formula	symmetry	system	method	lattice thermal conductivity (a) [W/(m K)]	lattice thermal conductivity (b) [W/(m K)]	lattice thermal conductivity (c) [W/(m K)]
DyTaO4	P2/c	at 600 K	DFT-r2SCAN	4.1	2.8	4.1